alpha-zinc diphosphide in P43212, No. 96, Si_P, 8b site (0.18, 0.7, 0.44), under growth conditions most favorable to the defect / r2SCAN with HSE06 band edges (remark: further charges may be stable) / formation energy in the 0 charge state with the Fermi level at the valence band maximum: 1.67 eV / formation energy in the -1 charge state with the Fermi level at the valence band maximum: 2.48 eV